DFT results

crystal  symmetry  functional  result
Ge17Si3Se36S4  P222  HSEsol  unit cell volume (60 atoms) 2584 Å³
FeCo2NiB4  Amm2  r2SCAN meta-GGA  unit cell volume (16 atoms) 124.1 Å³
NbW5V2  I4/mmm  rMS-RPBEl  unit cell volume (Z = 2) 246.1 Å³
triclinic CaNiMoO6  P-1, triclinic  r2SCAN+U  unit cell volume (72 atoms) 898.6 Å³
monoclinic SnWS4  P2/m, monoclinic  BEEF-vdW  unit cell volume (Z = 1) 141.2 Å³; volume per atom 23.53 Å³
MgHgZn2Te4  I-42m  DFT (PBEsol)  unit cell volume 492.4 Å³; number of atoms in the cell 16; volume per atom 30.77 Å³
Ni3Sn-type LaAl3  -  DFT (PBEsol)  unit cell volume (Z = 2) 173.4 Å³; volume per atom 21.68 Å³
tetragonal InGa2B2P5  I-4m2, tetragonal  LAK  unit cell volume (20 atoms) 359.9 Å³
ScInN2  I41/amd  MACE-MPA-0+D3(BJ) (machine-learned potential)  unit cell volume 191.0 Å³; number of atoms in the cell 16; volume per atom 11.93 Å³
triclinic Pb5S4Se  P-1, triclinic  DFT (PBE)  unit cell volume 277.1 Å³; number of formula units Z 1
cubic IrPdCuAl  F-43m, cubic  HSE06 hybrid DFT  unit cell volume (Z = 4) 213.2 Å³
Fe2Co3  I4/mmm  PET-OMat-S (machine-learned potential)  unit cell volume 113.7 Å³; number of formula units Z 2; volume per atom 11.37 Å³
orthorhombic Cd3Hg3Se2Te4  C222, orthorhombic  r2SCAN meta-GGA  unit cell volume 797.4 Å³; number of atoms in the cell 24
trigonal GaAlAs2  P3m1, trigonal  GFN1-xTB (tight binding)  unit cell volume 182.5 Å³; number of formula units Z 2; volume per atom 22.81 Å³
HfNbP2  P-6m2  DFT (PBEsol)  unit cell volume (8 atoms) 133.3 Å³
rhombohedral InGaSeTe  R3m, rhombohedral  PBE+D3(BJ)  unit cell volume (hexagonal axes) 354.6 Å³; number of formula units Z 3; volume per atom 29.55 Å³
monoclinic Mg2V2O7  C2/m, monoclinic  r2SCAN meta-GGA  unit cell volume (22 atoms) 264.2 Å³; volume per atom 12.01 Å³
monoclinic ScNb2O6  P2_1/c, monoclinic  r2SCAN meta-GGA  unit cell volume 429.5 Å³; number of formula units Z 4
rhombohedral Hf4Pt3NiGe4  R3m, rhombohedral  r2SCAN meta-GGA  unit cell volume (hexagonal axes) 669.5 Å³; number of formula units Z 3
SrLaGaO4  I4mm  r2SCAN meta-GGA  unit cell volume (Z = 2) 186.2 Å³; volume per atom 13.30 Å³
trigonal Co3Ni4Si4  P3m1, trigonal  MACE-MPA-0 (machine-learned potential)  unit cell volume 125.8 Å³; number of formula units Z 1; volume per atom 11.43 Å³
trigonal Ti2MoAl8Ni  P3m1, trigonal  EAM (force field)  unit cell volume (Z = 1) 198.2 Å³
hexagonal ordered Sn0.5Ge0.5  P6_3/mmc, hexagonal  DFT (PBEsol)  unit cell volume 228.6 Å³; number of atoms in the cell 8; volume per atom 28.58 Å³
ZrSiC2  P63mc  optB86b-vdW  unit cell volume 106.6 Å³; number of atoms in the cell 8
monoclinic RbBaVS4  P2_1/m, monoclinic  r2SCAN+rVV10  unit cell volume 394.2 Å³; number of atoms in the cell 14
orthorhombic Cu2HgSnSe2Te2  Fmm2, orthorhombic  HSE06 hybrid DFT  unit cell volume 885.0 Å³; number of formula units Z 4; volume per atom 27.66 Å³
tetragonal PdScTe3  P4mm, tetragonal  r2SCAN+rVV10  unit cell volume (Z = 1) 124.2 Å³
Ba2Mg6Si3  P-62m  DFT (PBEsol)  unit cell volume 277.3 Å³; number of formula units Z 1; volume per atom 25.20 Å³
hexagonal ordered Ge0.75Si0.25  P6_3mc, hexagonal  GFN1-xTB (tight binding)  unit cell volume 189.7 Å³; number of atoms in the cell 8
trigonal Ti2WMoS8  P3m1, trigonal  rev-vdW-DF2  unit cell volume 220.6 Å³; number of formula units Z 1; volume per atom 18.38 Å³
Rb3K2LiSb2  R-3m  r2SCAN meta-GGA  unit cell volume (hexagonal axes) 954.4 Å³; number of formula units Z 3
tetragonal FeNi5  P4/mmm, tetragonal  DFT (PBEsol)  unit cell volume (Z = 1) 63.03 Å³